| compound | symmetry | theory | result |
|---|---|---|---|
| AlIn3O6 | R3 | DFT (LDA) | unit cell volume (hexagonal axes) 340.4 Å³; number of formula units Z 3 |
| tetragonal Cl2Cu | P4/mmm, tetragonal | r2SCAN+D3(BJ) | unit cell volume (Z = 1) 74.38 Å³ |
| cubic Be2Lu | Fd-3m, cubic | DFT-r2SCAN | unit cell volume 338.9 Å³; number of atoms in the cell 24 |
| hexagonal N6Ta5V | P-6, hexagonal | DFT-r2SCAN | unit cell volume 133.1 Å³; number of formula units Z 1 |
| Tl2Mg15Be15S32 | P-4 | r2SCANh | volume of the conventional unit cell (Z = 1) 1197 Å³ |
| orthorhombic Bi2Se7Sr2 | Imma, orthorhombic | DFT-PBEsol | conventional cell volume (44 atoms) 1315 Å³ |
| rhombohedral Na2NbO6Ta | R3, rhombohedral | DFT-r2SCAN | volume of the unit cell (hexagonal axes, 30 atoms) 356.7 Å³; volume per atom 11.89 Å³ |
| orthorhombic As4Ba3Pt | Immm, orthorhombic | r2SCAN+rVV10 | unit-cell volume (16 atoms) 478.2 Å³; volume per atom 29.89 Å³ |
| Rb2Cu(CO3)2 | C2/m | r2SCAN+U | unit-cell volume 337.3 Å³; number of formula units Z 2 |
| monoclinic NaSi | C2/c, monoclinic | DFT-r2SCAN | volume of the unit cell 757.1 Å³; number of atoms in the cell 32 |
| YPdRuO5 | Pbam | DFT-r2SCAN | unit cell volume 379.8 Å³; number of formula units Z 4; volume per atom 11.87 Å³ |
| AlB2Fe2 MAB phase | - | DFT-r2SCAN | volume of the unit cell (Z = 2) 90.60 Å³; volume per atom 9.060 Å³ |
| rhombohedral AlZn | R-3m, rhombohedral | DFT-r2SCAN | unit cell volume (hexagonal axes) 91.56 Å³; number of atoms in the cell 6 |
| Au4MgGe | P-6m2 | SevenNet-l3i5 (machine-learned potential) | volume of the unit cell (6 atoms) 109.1 Å³; volume per atom 18.18 Å³ |
| cubic BaGaIrTi | F-43m, cubic | SCAN | volume of the conventional unit cell (16 atoms) 309.1 Å³ |
| hexagonal Pd2SbZr | P63/mmc, hexagonal | DFT-r2SCAN | volume of the conventional unit cell 149.5 Å³; number of atoms in the cell 8 |